{"compound": "AgAlGeSe4", "space_group": "I-4", "system": "at 300 K", "method": "r2SCAN+rVV10", "cubic forces at classical thermal displacements percent of harmonic": 19, "four phonon percent of heat carrying phonons scattering": 15, "tunnelling percent of conductivity": 3}
{"compound": "MnIr3", "space_group": "P63/mmc", "method": "r2SCAN", "remark": "not the ground state", "density of states within about 0.4 eV of the Fermi level [states/eV per atom]": 1.051, "spin polarisation near the Fermi level [%]": 44.92, "largest spin moment on one atom [μB]": 3.409}
{"compound": "Nb5Ga", "space_group": "Cmmm", "system": "(110) facet", "method": "r2SCAN", "work function [eV]": 4.2}
{"compound": "AgBiSeS", "space_group": "P63mc", "system": "conduction electrons", "method": "r2SCAN+SOC", "remark": "The undoped crystal's own electrons and holes change the coefficient by 10 μV/K or more up to 10¹⁸ per cm³ at 600 K and up to 10¹⁹ at 900 K, and the second set's often at heavier doping and lower temperature too. Those values hang on the gap, and on giving electrons and holes the same relaxation time. r2SCAN usually makes a gap too narrow. HSE06 gives these bands a gap of 0.85 eV", "highest power factor over relaxation time (300 K) [×10¹⁰ W/(m K² s)]": 3.8, "highest power factor over relaxation time (600 K) [×10¹⁰ W/(m K² s)]": 11, "highest power factor over relaxation time (900 K) [×10¹⁰ W/(m K² s)]": 19}
{"compound": "NaLi2Rh3O6", "space_group": "C2/m", "method": "r2SCAN", "electrons per atom (filled shells, Rh 4d)": 7.4, "band centre from the valence band top (filled shells, Rh 4d) [eV]": -2.42, "electrons per atom (filled shells, O 2p)": 5.0, "band centre from the valence band top (filled shells, O 2p) [eV]": -4.51}
{"compound": "ordered Sn0.25Si0.125Ge0.625", "space_group": "Cm", "system": "biaxially strained by +2% in the (001) plane", "method": "r2SCAN", "lattice constant a [Å]": 14.00, "lattice constant b [Å]": 4.228, "lattice constant c [Å]": 7.129, "density [g/cm³]": 5.037, "mean distance to the nearest neighbour [Å]": 2.504, "shortest distance from Sn to its first shell of neighbours [Å]": 2.635}
{"compound": "BaTc(PO4)2", "space_group": "C2/m", "method": "r2SCAN", "electron density of states mass [m_e]": 9.8, "effective density of conduction states at 300 K [per cm³]": 7.6e+20, "distance to the next conduction band of its spin [eV]": 0.14, "hole mass [m_e]": 4.7, "hole density of states mass [m_e]": 6.4, "effective density of valence states at 300 K [per cm³]": 4.1e+20}
{"compound": "Ca3Al", "space_group": "P-6m2", "method": "LDA (VWN)", "density of states within about 0.2 eV of the Fermi level [states/eV per atom]": 1.253, "mean Fermi velocity [10⁵ m/s]": 2.565}
{"compound": "F-43m CdS(111)A on R3m Sb2TeSe2(0001)", "method": "r2SCAN+rVV10", "work of separation [J/m²]": 0.38, "shortest distance across [Å]": 3.19}
{"compound": "In2GaAsSb2", "space_group": "I-4m2", "system": "Pb_In, 1-in-10 replacement", "method": "MACE-MPA-0 (machine-learned potential)", "substitution energy [eV]": 0.7}
{"compound": "BaLa2Ge2S8", "space_group": "Cc", "method": "r2SCAN", "powder d [pm/V]": 4.36, "largest d with pump and harmonic polarised alike [pm/V]": 8.65, "Miller ratio [pm/V]": 0.057}
{"compound": "ZnSiN2", "space_group": "I-42d", "method": "r2SCAN", "energy above hull [meV/atom]": 7, "cohesive energy [eV/atom]": 4.89, "density [g/cm³]": 4.93}
{"compound": "O71.43Ta28.57 glass", "system": "Au_Ta", "method": "HSE06", "remark": "this method missed its lab check; a learned potential made the glass; only 2 of 6 sites gave a value", "standard deviation over sites of the vertical level above valence band (charge -1 to 0) [eV]": 0.52}
{"compound": "westerveldite (FeAs)", "method": "r2SCAN", "rms displacement along one axis at 0 K (Fe) [Å]": 0.040, "rms displacement along one axis at 0 K (As) [Å]": 0.036}
{"compound": "ordered Ta0.25Nb0.75C", "space_group": "Cmmm", "method": "r2SCAN", "nearest neighbours (Ta–C) [Å]": 2.22, "nearest neighbours (Nb–C) [Å]": 2.24}
{"compound": "Bi6ZnO7(PO4)2", "space_group": "C2", "system": "N_O, Wyck. 4c, x/a = 0.18, y/b = 0.69, z/c = 0.85", "method": "r2SCAN with HSE06 band edges", "transition level above valence band (+1/0) [eV]": 0.55, "transition level below conduction band (+1/0) [eV]": 3.51, "transition level above valence band (0/-1) [eV]": 1.42, "transition level below conduction band (0/-1) [eV]": 2.64}